Simulation summary

RhGa3 [P4_2/mnm, no. 136]
functional: BEEF-vdW
unit-cell volume (16 atoms): 293.8 Å³

In4S3 [Pnnm, no. 58]
functional: DFT (r2SCAN)
unit-cell volume: 777.0 Å³
number of formula units Z: 4

ordered Ta0.2Nb0.8C [P-6m2, no. 187]
functional: DFT (r2SCAN)
unit-cell volume (10 atoms): 115.9 Å³

SiGe5O12 [Cm, no. 8]
functional: rigid-ion Morse (force field)
unit-cell volume: 516.6 Å³
number of formula units Z: 2

half-Heusler LuPdBi [F-43m]
functional: HSEsol
unit-cell volume (Z = 4): 280.3 Å³

InGeS [R-3m]
functional: r²SCAN+rVV10
unit-cell volume (hexagonal axes): 452.0 Å³
number of formula units Z: 6

GeSb2S7 [P6_3cm, no. 185]
functional: r²SCAN+rVV10
unit-cell volume (20 atoms): 529.0 Å³

CeB6 [Pm-3m]
functional: DFT (r2SCAN)
unit-cell volume (7 atoms): 69.65 Å³

Ag2TcFCl5 [I4mm]
functional: DFT (PBEsol)
unit-cell volume (18 atoms): 410.9 Å³

Nd2Ni3Si2 [P21/c]
functional: DFT (PBE)
unit-cell volume (28 atoms): 503.2 Å³

BaSb2 [P2_1/m, no. 11]
functional: DFT (PBEsol)
unit-cell volume (Z = 2): 204.3 Å³

MgCd2HgTe4 [I-42m]
functional: PET-OMAD-S (machine-learned potential)
unit-cell volume: 545.7 Å³
number of formula units Z: 2

Sn2GeSeTe2 [P3m1, no. 156]
functional: AM05
unit-cell volume: 168.2 Å³
number of atoms in the cell: 6

GaBiV2O8 [P-1, no. 2]
functional: DFT (PBEsol)
unit-cell volume (Z = 2): 275.3 Å³
volume per atom: 11.47 Å³

YPd2B2C [I4/mmm, no. 139]
functional: AM05
unit-cell volume (12 atoms): 148.3 Å³
volume per atom: 12.36 Å³

cinnabar-phase HgSe
functional: DFT (LDA)
unit-cell volume: 134.0 Å³
number of atoms in the cell: 6

Cs2SbOF5 [I4mm, no. 107]
functional: DFT (r2SCAN)
remark: doubtful: two programs disagree under PBEsol
unit-cell volume (18 atoms): 392.7 Å³

KAuI2 [P6_3/mmc, no. 194]
functional: PET-MAD-S 1.6 (machine-learned potential)
remark: doubtful: it relaxed to a cell whose proportions differ from the given one's by over 8%
unit-cell volume: 421.1 Å³
number of formula units Z: 2

Ag4ZnCuAl2 [Cmmm, no. 65]
functional: N12
unit-cell volume: 249.2 Å³
number of atoms in the cell: 16

TeAt [C2/m]
functional: r²SCAN+rVV10
unit-cell volume (Z = 8): 648.0 Å³

ordered Ge0.5Si0.5O2 [C222_1, no. 20]
functional: r²SCANh
unit-cell volume (24 atoms): 345.4 Å³

La6Zn4AlGa [I4/mmm]
functional: hybrid DFT (HSE06)
unit-cell volume: 651.3 Å³
number of atoms in the cell: 24
volume per atom: 27.14 Å³

PdCu2F5 [C2/m]
functional: SevenNet-l3i5 (machine-learned potential)
unit-cell volume: 239.4 Å³
number of atoms in the cell: 16

Fe2Pd3Ni3 [Pmmm, no. 47]
functional: DFT (r2SCAN)
unit-cell volume (Z = 1): 101.5 Å³